formula  space group  functional  result
orthorhombic HfZrSb  Pnma  r2SCAN  ρλ along the worst axis 23.1 ×10⁻¹⁶ Ω m²
rhombohedral Mg4AuGa  R-3m  r2SCAN  ρλ along the worst axis 18.5 ×10⁻¹⁶ Ω m²
orthorhombic TaRhCu  Imm2  r2SCAN  ρλ along the worst axis 21.2 ×10⁻¹⁶ Ω m²
YCo2Al3  Cmcm  r2SCAN  ρλ along the worst axis 20.2 ×10⁻¹⁶ Ω m²
tetragonal SrCu2Al9  I41/amd  r2SCAN  ρλ along the worst axis 21.5 ×10⁻¹⁶ Ω m²
orthorhombic Ag2InSe3  Fdd2  r2SCAN+rVV10  ρλ along the worst axis 46.3 ×10⁻¹⁶ Ω m²
orthorhombic TiNbZnSn  Pmmm  r2SCAN  ρλ along the worst axis 14.1 ×10⁻¹⁶ Ω m²
orthorhombic SrCoSn2  Cmcm  r2SCAN  ρλ along the worst axis 71.4 ×10⁻¹⁶ Ω m²
orthorhombic Sr5PtIn2  Pbam  r2SCAN  ρλ along the worst axis 79.2 ×10⁻¹⁶ Ω m²; transport spin polarisation 15 %
orthorhombic Sr3Pt4In4  Immm  r2SCAN  ρλ along the worst axis 29.7 ×10⁻¹⁶ Ω m²
trigonal La2Pt6Al  P-3m1  r2SCAN  ρλ along the worst axis 25.4 ×10⁻¹⁶ Ω m²
hexagonal Hf4ZnC2Sb  P-6m2  r2SCAN  ρλ along the worst axis 37.9 ×10⁻¹⁶ Ω m²
orthorhombic Ba3In8Sn3  Immm  r2SCAN  ρλ along the worst axis 33.7 ×10⁻¹⁶ Ω m²
orthorhombic Sc6SbS4  Cmcm  r2SCAN  ρλ along the worst axis 37.6 ×10⁻¹⁶ Ω m²
rhombohedral Hf2MoAl3  R-3m  r2SCAN  ρλ along the worst axis 18.8 ×10⁻¹⁶ Ω m²
Zr4CuInC2  P-6m2  r2SCAN  ρλ along the worst axis 49.1 ×10⁻¹⁶ Ω m²
Ca4RhCuZn2  P-6m2  r2SCAN+rVV10  ρλ along the worst axis 19.6 ×10⁻¹⁶ Ω m²
orthorhombic La3ScIn2  Cmmm  r2SCAN  ρλ along the worst axis 27.6 ×10⁻¹⁶ Ω m²
V12WGe3  Pmmm  r2SCAN  ρλ along the worst axis 18.5 ×10⁻¹⁶ Ω m²
hexagonal Cu3Au3Zn  P63/m  r2SCAN  ρλ along the worst axis 12.0 ×10⁻¹⁶ Ω m²
hexagonal Mn6AlP4  P-6m2  r2SCAN  ρλ along the worst axis 39.5 ×10⁻¹⁶ Ω m²
orthorhombic Y2Mg7  Cmcm  r2SCAN  ρλ along the worst axis 23.2 ×10⁻¹⁶ Ω m²
tetragonal Hf4Ni15Ga  P4/mmm  r2SCAN  ρλ along the worst axis 161 ×10⁻¹⁶ Ω m²; transport spin polarisation 22 %
orthorhombic BaIn3Sn  Cmcm  r2SCAN  ρλ along the worst axis 83.1 ×10⁻¹⁶ Ω m²